Calculated properties

| Crystal | Symmetry | Method | Remark | Result |
|---|---|---|---|---|
| Rb2AgCl7 | C2/m | r²SCAN+rVV10 | - | Bader volume averaged over Rb sites 27.9 Å3; Bader volume averaged over Ag sites 16.0 Å3; Bader volume averaged over Cl sites 29.9 Å3 |
| As<sub>3</sub>La<sub>2</sub>MgNi<sub>4</sub> | P-4m2 | r²SCAN | - | La 5d PDOS at E<sub>F</sub> (states/eV/La atom) 0.77; La 4f PDOS at E<sub>F</sub> (states/eV/La atom) 0.10; Ni 3d PDOS at E<sub>F</sub> (states/eV/Ni atom) 0.59; As 4s PDOS at E<sub>F</sub> (states/eV/As atom) 0.022; As 4p PDOS at E<sub>F</sub> (states/eV/As atom) 0.32 |
| BP<sub>2</sub>Rb<sub>3</sub> | C2/c | r²SCAN+rVV10 | without LO-TO splitting | ω<sub>max</sub>(Γ) 1136 1/cm |
| Si-Ti-O-N glass (cation ratio Si:Ti = 92:8, N/(N+O) = 0.33) | - | a learned potential | - | specific mass 2.632 g/cm3; atomic density (N) 76.883 atoms/nm³; average cation coordination 4.051 |
| BiScO3/Ba0.5Sr0.5TiO3 on BiScO3(001) | - | a dielectric-dependent hybrid with spin–orbit coupling | this method failed a lab check: barrier for electrons | conduction-band edge of Ba<sub>0.5</sub>Sr<sub>0.5</sub>TiO<sub>3</sub> above that of BiScO<sub>3</sub> -0.855 eV |
| C14H19BrO4 | P21 | r²SCAN+rVV10 | - | occupation n_4p per Br atom 5.1; centroid of the occupied Br 4p PDOS (E<sub>VBM</sub> = 0) -1.89 eV |
| Y6NiZn5 | Cmmm | r²SCAN | - | occupation n_4d per Y atom 2.5; Y 4d-band center vs. E<sub>F</sub> (occupied states) -1.84 eV; occupation n_3d per Ni atom 8.9; Ni 3d-band center vs. E<sub>F</sub> (occupied states) -1.82 eV; occupation n_3d per Zn atom 9.9; Zn 3d-band center vs. E<sub>F</sub> (occupied states) -7.27 eV |
| C<sub>3</sub>N<sub>2</sub>Nb<sub>8</sub> | C2/m | r²SCAN | - | main component V<sub>zz</sub> of the EFG tensor at N -0.42 ×10²¹ V/m²; N quadrupolar asymmetry parameter η<sub>Q</sub> 0.78; magnitude of the N quadrupole coupling constant 0.210 MHz; highest-frequency N NQR line 0.198 MHz |